DFT results

Formula	Symmetry	System	Functional	Remark	Result
C12H24Al2F12N24Zn3	#148	-	HSE06	-	calculated energy gap 5.6 eV
SrCaVF6	P-31c	-	r2SCAN+U	-	opposite-spin valence band edge below the VBM 5.16 eV; spin splitting between the conduction band edges 0.22 eV
HfZr3Sb4	R3	-	r2SCAN	-	Zr quadrupolar coupling constant CQ (absolute value) 12.7 MHz; frequency of the uppermost Zr NQR line 3.82 MHz
Ca2AsH	#63	neutral Ca vacancy (V_Ca) (8-fold site), 32-atom cell, from the pure elements	SevenNet-l3i5 (machine-learned potential)	-	formation energy E_f 3.0 eV
La-Ir-In compound LaIrIn5	#123	-	r2SCAN	-	mean atomic volume 24 Å^3/atom
Ti-Nb compound TiNb3	#123	-	r2SCAN	-	CIELAB lightness L* 77; CIELAB red-green coordinate a* 5; b* -1; C*ab 5
Mg-Zr-In compound MgZrIn	#38	-	r2SCAN	-	unscreened plasma energy of the conduction electrons 3.57 eV; minimum Drude plasma frequency over polarization directions 2.90 eV; position of the lowest plasmon resonance 13.50 eV; solar energy absorption of an opaque layer 46 %; daylight transmittance of a 10 nm film 26 %; spectral width of the hyperbolic regime 0.00 eV
Sr2Zn3InGe4 (strontium zinc indium germanide)	#115	-	r2SCAN	metallic, and in good metals electrons carry most of the heat	B/G ratio 2.19; longitudinal speed of sound 4.03 km s⁻¹; speed of sound (transverse waves) 2.15 km s⁻¹; average elastic wave velocity vm 2.40 km s⁻¹; Debye temperature θD 257 K; minimum lattice contribution to the thermal conductivity 0.60 W/m-K